First-principles data

CdHgO2 (space group No. 129) / LDA / volume of the conventional unit cell: 106.1 Å³ / number of formula units Z: 2
ZrTe2 (space group Cmce) / LDA / conventional cell volume: 355.4 Å³ / number of atoms in the cell: 12
HfPSe (space group No. 71) / PBEsol / unit cell volume: 219.7 Å³ / number of atoms in the cell: 12
1T-MnO2 (space group No. 164) / r2SCAN+rVV10 / cell volume: 31.11 Å³ / number of atoms in the cell: 3
alpha′-Ag3In / SCAN / unit-cell volume (4 atoms): 72.44 Å³
Ag4SnSiS6 (space group No. 8) / PBEsol / unit cell volume: 528.3 Å³ / number of formula units Z: 2 / volume per atom: 22.01 Å³
Pb2Zn2SSe3 (space group No. 156) / HSE06 / volume of the unit cell: 234.2 Å³ / number of atoms in the cell: 8
Li3AlF6 (space group No. 146) / PBE / unit-cell volume (hexagonal axes, 30 atoms): 292.5 Å³
hcp Ag (space group No. 194) / LDA / unit cell volume: 32.71 Å³ / number of atoms in the cell: 2
SrGaB2S2O4 (space group No. 2) / r2SCAN / unit-cell volume: 138.0 Å³ / number of formula units Z: 1
In3GaN4 (space group R3m) / PBEsol / cell volume (hexagonal axes): 347.0 Å³ / number of formula units Z: 3
CaTaB4 (space group No. 191) / r2SCAN / unit cell volume: 62.16 Å³ / number of formula units Z: 1
Sr3Rh4Sn4 (space group No. 217) / r2SCAN / cell volume V (22 atoms): 533.5 Å³
C4H8ClNO2S (space group No. 14) / r2SCAN+rVV10 / unit cell volume: 695.0 Å³ / number of formula units Z: 4
Cm2Cl3 (space group No. 12) / r2SCAN+rVV10 / volume of the unit cell: 540.8 Å³ / number of atoms in the cell: 20
In4AlGa3Sb8 (space group No. 119) / PET-MAD-S 1.6+D3(BJ) (machine-learned potential) / unit cell volume: 1006 Å³ / number of formula units Z: 2
KCr3Ir2S8 (space group C2/m) / r2SCAN / conventional cell volume (Z = 2): 528.4 Å³
Mo2IrCu (space group No. 25) / PET-OMAD-S (machine-learned potential) / unit cell volume: 55.99 Å³ / number of atoms in the cell: 4
Sr3NTe (space group No. 63) / r2SCAN / cell volume V: 1222 Å³ / number of atoms in the cell: 40
SrTeWO6 (space group No. 143) / HSE06 / unit cell volume: 138.6 Å³ / number of atoms in the cell: 9
Fe5Si3 (space group R-3m) / r2SCAN / unit cell volume (hexagonal axes): 250.1 Å³ / number of formula units Z: 3 / volume per atom: 10.42 Å³
Cr4InAlC2 (space group No. 187) / r2SCAN / volume of the unit cell (8 atoms): 101.3 Å³
C3SeCl (space group No. 13) / r2SCAN+D4 / unit cell volume: 356.8 Å³ / number of formula units Z: 4
Pd3Bi (space group No. 51) / r2SCAN / unit cell volume (Z = 4): 276.3 Å³
SbSe2 (space group No. 12) / r2SCAN+rVV10 / cell volume (12 atoms): 340.4 Å³ / volume per atom: 28.37 Å³
NaHg (space group No. 221) / r2SCAN / unit-cell volume (Z = 1): 49.68 Å³ / volume per atom: 24.84 Å³
ordered Bi2Se1.5Te1.5 (space group No. 160) / LDA / unit cell volume (hexagonal axes, 30 atoms): 900.3 Å³
Lu2B3C (space group No. 44) / PET-OMAD-S (machine-learned potential) / cell volume: 123.4 Å³ / number of atoms in the cell: 12
Sr2ZrNbO6 (space group No. 123) / PBEsol / cell volume V (Z = 1): 135.5 Å³
MoSiC2 (space group No. 115) / SevenNet-0 (machine-learned potential) / cell volume: 46.43 Å³ / number of formula units Z: 1 / volume per atom: 11.61 Å³
BaSrZn4In2Ga2 (space group No. 38) / PET-OMat-S (machine-learned potential) / unit cell volume: 477.8 Å³ / number of formula units Z: 2 / volume per atom: 23.89 Å³
Co2Al3 (space group R-3m) / r2SCAN / cell volume V (hexagonal axes): 193.0 Å³ / number of atoms in the cell: 15